First-principles data

At the r2SCAN level, a (210) slab of CaY2BeO5 in Pna2_1 shows a specific surface energy of 1.42 J/m². At the r2SCAN level, a (21-31) slab of breithauptite (NiSb) (ISPIN = 1) shows a specific surface energy of 1.01 J/m². At the r²SCAN+U level, a (0001) slab of Ba3NiSb2O9 in P6_3/mmc (half a plane of Ni termination above BaO3) shows a specific surface energy of 1.04 J/m². According to r2SCAN, the (0001) surface of CaZnHf2O6 in R-3 has a specific surface energy of 0.48 J/m². At the r2SCAN level, the (210) surface of V3Zn2N in P4132 shows a specific surface energy of 2.70 J/m². According to r²SCAN+rVV10, a (10-17) slab of AgSn4Se8 in R-3m has a specific surface energy of 0.45 J/m². According to r2SCAN, the (210) surface of Pb2CdUO8 in Pmmm (remark: perhaps lowered by a distortion) has a specific surface energy of 0.82 J/m². At the r2SCAN level, the (112) surface of MnFeSn4 in I422 shows a specific surface energy of 0.76 J/m². According to HSE06, a (100) slab of Ca2Cu3O5 in Cmmm (slab thickness = 3.8 Å) (remark: doubtful: it includes the strain energy of another functional's geometry) has a specific surface energy of 1.07 J/m². According to BLYP, the (10-10) surface of PdAuIn2 in P-3m1 (3.6 Å film) (remark: doubtful: it includes the strain energy of another functional's geometry) has a specific surface energy of 0.56 J/m². At the r2SCAN level, the (001) surface of PdNi2P in Cmcm (9.7 Å film) shows a specific surface energy of 2.03 J/m². At the HSE06 level, a (11-20) slab of Th2N2S in P-3m1 (slab thickness = 4.0 Å) shows a specific surface energy of 1.17 J/m². At the r2SCAN level, a (001) slab of ZrCuGe2 in P4/nmm (half a plane of Ge termination above Zr) shows a specific surface energy of 1.48 J/m². According to r2SCAN, a (001) slab of Cr2Th3N6 in I4/mmm has a specific surface energy of 1.73 J/m². At the r²SCAN+rVV10 level, the (0001) surface of Sn3Te2Se in P-3m1 shows a specific surface energy of 0.37 J/m². At the r²SCAN+rVV10 level, a (110) slab of CuHgBeAlTe4 in I-4 (remark: may be polar) shows a specific surface energy of 0.50 J/m². At the PBEsol level, a (110) slab of MgY2 in P4/mmm (slab thickness = 7.8 Å) shows a specific surface energy of 1.04 J/m². At the r²SCAN+rVV10 level, the (001) surface of CeTeCl in Pnma (ending in Cl over Ce) shows a specific surface energy of 0.56 J/m². At the r2SCAN level, the (210) surface of NaAu2Zn9 in I41/amd shows a specific surface energy of 0.81 J/m². According to r2SCAN, the (100) surface of Sr3Rh4Pb13 in Pm-3n has a specific surface energy of 0.63 J/m². According to r2SCAN, a (103) slab of CuInSnS4 thiospinel in Imma has a specific surface energy of 0.53 J/m². According to r2SCAN, a (211) slab of CsCl-type CaPd has a specific surface energy of 0.80 J/m². At the r2SCAN level, a (10-10) slab of ordered AlAs0.5P0.5 in P3m1 shows a specific surface energy of 0.82 J/m². According to PBEsol, a (11-2) slab of Ti2Al3 in C2/m has a specific surface energy of 1.67 J/m². According to r2SCAN, a (10-10) slab of Ni3Ga2Ge in P6_3/mmc (ISPIN = 1) has a specific surface energy of 1.60 J/m². At the r2SCAN level, a (10-12) slab of W2GaC in P6_3/mmc shows a specific surface energy of 1.89 J/m². According to r2SCAN, a (001) slab of Ra4Pb3Sn in Pmm2 has a specific surface energy of 0.25 J/m². According to HSE06, a (010) slab of RbHg2InTe4 in I222 (slab thickness = 4.4 Å) has a specific surface energy of 0.08 J/m². At the r2SCAN level, the (001) surface of SrRu3O9 in P21/m shows a specific surface energy of 0.84 J/m². At the r²SCAN+rVV10 level, a (116) slab of Pd5HgZn2 in I4/mmm shows a specific surface energy of 1.71 J/m². At the r²SCAN+rVV10 level, the (110) surface of Ag2PbHgTe3S in Cm shows a specific surface energy of 0.32 J/m². At the r2SCAN level, a (103) slab of LaRh2Si2N in I4/mmm (half a plane of N termination above Rh) shows a specific surface energy of 1.50 J/m².